[DFT-HSE06] MnS (P6₃/mmc), at 5 GPa: net spin moment = 0.00 μB/atom